{"compound": "Cs3Ca2PaS6", "space_group": "C2/m", "method": "r2SCAN+rVV10 shifted to the HSE06 gap", "refractive index at 589 nm normal to the ab plane": 2.16, "n (E ∥ a, λ = 589 nm)": 2.19, "RI at 589 nm (along b)": 2.19}
{"compound": "LaSbSe", "space_group": "P4/nmm", "method": "r2SCAN+rVV10", "crystallographic density D_x [g/cm^3]": 6.75}
{"compound": "Sr2PdPtGa4", "space_group": "Amm2", "method": "r²SCAN", "atomic volume [Å³ per atom]": 22}
{"compound": "MnPt3Se8", "space_group": "R-3m", "system": "T = 600 K", "method": "r2SCAN+rVV10", "κ_L ∥ a (within one 100 nm grain) [W/(m·K)]": 9.2, "single-grain lattice thermal conductivity κ_l (b axis, 100 nm grain) [W/(m·K)]": 9.2, "grain-interior phonon thermal conductivity parallel to c at 100 nm grain size [W/(m·K)]": 0.61}
{"compound": "Lu2MoO6", "space_group": "I-42m", "method": "HSE", "frequency of the lowest Γ-point optical mode (negative values denote imaginary frequencies) [cm-1]": 75.26}
{"compound": "C14H14BrN", "space_group": "P-1", "method": "r2SCAN+rVV10", "mean Bader charge on carbon atoms [e]": 0.05, "mean Bader charge on hydrogen atoms [e]": 0.04, "mean Bader charge on nitrogen atoms [e]": -1.22, "mean Bader charge on bromine atoms [e]": -0.11}
{"compound": "Ni3Te2", "space_group": "Cmcm", "method": "PBEsol+DMFT", "largest local d moment surviving at long times in the paramagnet [μB]": 0.102, "max. d-shell μ_inst [μB]": 0.976, "quasiparticle mass enhancement": 1.464}
{"compound": "BaMo2O5(SeO3)2", "space_group": "Cmc21", "method": "r²SCAN", "compression modulus [GPa]": 54}
{"compound": "Ca2Ni3Al9", "space_group": "Cmcm", "method": "r²SCAN", "atomic volume [Å³ per atom]": 16}
{"compound": "Rb4BiNp3S8", "space_group": "R-3m", "method": "r2SCAN+rVV10", "Np spin moment magnitude (with SOC) [μB]": 3.52, "spin contribution to the total magnetic moment with SOC [μB per formula unit]": 11.61}
{"compound": "Ho3Ru2Ge3 (001)", "space_group": "Cmcm", "system": "outermost layer HoGe, subsurface Ho", "method": "r²SCAN", "electron work function [eV]": 3.4}
{"compound": "TiNb2Bi", "space_group": "Cmcm", "method": "r²SCAN", "mean Bader charge on titanium atoms [e]": 0.99, "mean Bader charge on niobium atoms [e]": 0.10, "mean Bader charge on bismuth atoms [e]": -1.18}
{"compound": "apatite-type SVAP", "method": "r²SCAN", "dω_max/dP [cm-1/GPa]": 5.0, "Grüneisen constant of the highest-frequency vibration": 0.42, "minimum phonon Gruneisen parameter with a low-frequency cutoff of 50 cm-1": -3.2, "B_0 [GPa]": 76}
{"compound": "monoclinic dicopper tin trisulfide", "system": "valence-band holes", "method": "r2SCAN + SOC", "remark": "The undoped crystal's own electrons and holes change the coefficient by 10 μV/K or more up to 10¹⁹ per cm³ at 300 K, up to 10²⁰ at 600 K and up to 10²⁰ at 900 K, and the second set's often at heavier doping and lower temperature too. Those values, of which some even have their sign reversed, hang on the gap, and on giving electrons and holes the same relaxation time. r2SCAN usually makes a gap too narrow. HSE06 gives these bands a gap of 0.57 eV", "highest power factor normalised by the relaxation time at 300 K with a Seebeck coefficient of magnitude no less than 100 microvolts per K [×10¹⁰ W/(m K² s)]": 11}
{"compound": "VCrPt2", "space_group": "P4/mmm", "method": "r²SCAN", "J_s [T]": 0.27, "spin polarization P at the Fermi energy [%]": -21}
{"compound": "ZrNbV2Ge2", "space_group": "P4mm", "method": "LDA", "density of electronic states g(E) within roughly 0.2 eV on either side of the Fermi level [states/eV per atom]": 0.471}
{"compound": "Bi6MoO12", "space_group": "R-3", "method": "r²SCAN", "stiffness matrix element C15 [GPa]": -5.9}
{"compound": "La4RuSb", "space_group": "P21/m", "method": "r²SCAN", "ρλ figure of merit along the worst transport axis [×10⁻¹⁶ Ω m²]": 44.8, "transport spin polarization P_t [%]": 9}
{"compound": "Ca2MgBi2", "space_group": "Cmc21", "method": "r2SCAN+rVV10", "ΔE_f [eV/atom]": -0.9}
{"compound": "film of LaLuO3(100) on Al(110)", "method": "r2SCAN+rVV10", "remark": "this method missed its lab check", "bulk static ε_r of the film material along the surface normal": 25.0, "optical dielectric constant of the film's bulk crystal along the film normal": 4.44}
{"compound": "ZrFe4P2", "space_group": "P42/mnm", "method": "r²SCAN", "atomic volume [Å³ per atom]": 13}
{"compound": "CuCo5S8", "space_group": "F-43m", "method": "r²SCAN", "stiffness matrix element C11 [GPa]": 192, "stiffness matrix element C12 [GPa]": 77.9, "stiffness matrix element C44 [GPa]": 56.1}
{"compound": "SrCa3Pd8", "space_group": "R3m", "method": "r²SCAN", "ε_2^inter(3 eV)": 10, "ε_2^inter(5 eV)": 4.6}
{"compound": "Al2BiP", "space_group": "I-42d", "method": "r2SCAN+rVV10", "ab-plane hole mass [m0]": 0.72, "effective hole mass along the crystallographic c axis [m0]": 0.38}
{"compound": "Ti4CuGa5", "space_group": "P4/m", "method": "r²SCAN", "compression modulus [GPa]": 127}
{"compound": "film of SrBi2O4(100) on Li3N(10-10)", "method": "r2SCAN+rVV10", "work per unit area to separate the interface into two free surfaces [J/m^2]": 0.45, "shortest film–substrate distance [Å]": 2.02, "interfacial dipole energy [eV]": -0.06}
{"compound": "GdFe4B", "space_group": "P6/mmm", "method": "r²SCAN", "optical reflectivity R at 450 nm [%]": 52, "optical reflectivity R at 550 nm [%]": 55, "optical reflectivity R at 633 nm [%]": 57, "optical reflectivity R at 650 nm [%]": 57}
{"compound": "UV2O8", "space_group": "Pnma", "method": "r²SCAN", "electron effective mass m_n* (density of states) [m0]": 12, "conduction band effective density of states N_c at 300 K [per cm³]": 1e+21, "energy separation to the next conduction band [eV]": 0.00, "hole effective mass m_p* [m0]": 7.6, "valence band DOS mass [m0]": 9.5, "effective density of states for holes at T = 300 K [per cm³]": 7.4e+20}
{"compound": "Mg16ZnAl12", "space_group": "Cm", "method": "r²SCAN", "D(E_F) [per eV per atom]": 0.31}
{"compound": "Bi2Ge3O9", "space_group": "P63/m", "system": "point defect Pb_Bi", "method": "DD-RSH-CAM", "E(+/0) - E_VBM [eV]": 1.31, "donor ionization energy (+/0) [eV]": 4.60, "acceptor ionization energy (0/-) [eV]": 1.83, "E_CBM - E(0/-) [eV]": 4.08}
{"compound": "BaNa2HfSe4", "space_group": "I-42m", "method": "r²SCAN", "atomic volume [Å³ per atom]": 30}
{"compound": "RbGe3TaO9", "space_group": "P-6c2", "method": "r²SCAN", "effective mass of electrons [m0]": 0.60}